Q: What does r2SCAN give for Ga₁₀NiPr₃ [#47]?
A: The plasma frequency along the a axis is 4.1 eV, the Drude plasma frequency along b is 4.1 eV and the c-axis plasma frequency is 2.1 eV.

Q: What does PBEsol + spin-orbit coupling give for ZnPt₃Ca₂ [#166]?
A: The plasma frequency along the a axis is 3.1 eV and the c-axis plasma frequency is 4.1 eV.

Task: estimate the r2SCAN result for BaPdSb2 [Cmcm].
Answer: ħΩ_p 3.5 eV, rms Fermi velocity √⟨v_F²⟩ 0.69 ×10⁶ m/s, logarithmic average phonon frequency ω_log 9.2 meV, root-mean-square phonon energy ħω_2 weighted by electron–phonon coupling 11 meV, EPC constant λ × second moment of the phonon energy ⟨ω²⟩ 44 meV² and energy below which phonons contribute 50% of the EPC constant λ 8.8 meV

Q: What does r2SCAN give for SnCa₂Ge₂ [#127]?
A: The ħΩ_p is 4.1 eV, the rms Fermi velocity √⟨v_F²⟩ is 0.65 ×10⁶ m/s, the total density of states at E_F (spin up + spin down) is 0.38 per eV per atom, the dimensionless electron–phonon coupling (EPC) strength λ is 0.56, the transport EPC parameter is 0.58 and the λ_tr-weighted median phonon energy is 12 meV.

Q: What does r2SCAN give for BaPtSn3 [I4mm]?
A: The ħΩ_p is 4.3 eV, the rms Fermi velocity √⟨v_F²⟩ is 0.77 ×10⁶ m/s, the logarithmic average phonon frequency ω_log is 10 meV, the root-mean-square phonon energy ħω_2 weighted by electron–phonon coupling is 12 meV, the EPC constant λ × second moment of the phonon energy ⟨ω²⟩ is 52 meV² and the energy below which phonons contribute 50% of the EPC constant λ is 11 meV.

Q: What does PBEsol give for GaFeRh₂ [#225]?
A: The spin-resolved plasma frequency (majority channel) is 4.0 eV, the Fermi-level DOS of majority-spin electrons is 0.083 per eV per atom, the λ (majority spin) is 0.10, the transport EPC parameter in the majority spin channel is 0.10, the plasma frequency of the minority-spin carriers is 1.9 eV and the minority-spin density of states at the Fermi level is 1.30 per eV per atom.

Q: What does r2SCAN give for Ag₂Mg₅La [#71]?
A: The ħΩ_p is 5.1 eV, the rms Fermi velocity √⟨v_F²⟩ is 0.64 ×10⁶ m/s, the total density of states at E_F (spin up + spin down) is 0.57 per eV per atom, the dimensionless electron–phonon coupling (EPC) strength λ is 0.38, the transport EPC parameter is 0.39 and the λ_tr-weighted median phonon energy is 10 meV.

Task: estimate the PBEsol + spin-orbit coupling result for Pt₂Mo [#71].
Answer: ħΩ_p 5.6 eV, rms Fermi velocity √⟨v_F²⟩ 0.54 ×10⁶ m/s, logarithmic average phonon frequency ω_log 17 meV, root-mean-square phonon energy ħω_2 weighted by electron–phonon coupling 19 meV, EPC constant λ × second moment of the phonon energy ⟨ω²⟩ 150 meV² and energy below which phonons contribute 50% of the EPC constant λ 18 meV

Q: What does PBEsol + spin-orbit coupling give for TiZrSbP [#186]?
A: The ħΩ_p is 2.1 eV, the rms Fermi velocity √⟨v_F²⟩ is 0.34 ×10⁶ m/s, the logarithmic average phonon frequency ω_log is 21 meV, the root-mean-square phonon energy ħω_2 weighted by electron–phonon coupling is 27 meV, the EPC constant λ × second moment of the phonon energy ⟨ω²⟩ is 97 meV² and the energy below which phonons contribute 50% of the EPC constant λ is 26 meV.

Task: estimate the r2SCAN result for PdNi₃Y₂Ge₄ [#115].
Answer: plasma frequency along the a axis 5.1 eV and c-axis plasma frequency 4.1 eV

Q: What does r2SCAN give for InNi₂Sc₂ [#127]?
A: The plasma frequency along the a axis is 2.6 eV and the c-axis plasma frequency is 4.7 eV.

Task: estimate the r2SCAN result for V2B3 [Cmcm].
Answer: ħΩ_p 4.6 eV, rms Fermi velocity √⟨v_F²⟩ 0.41 ×10⁶ m/s, total density of states at E_F (spin up + spin down) 0.40 per eV per atom, dimensionless electron–phonon coupling (EPC) strength λ 0.32, transport EPC parameter 0.33 and λ_tr-weighted median phonon energy 37 meV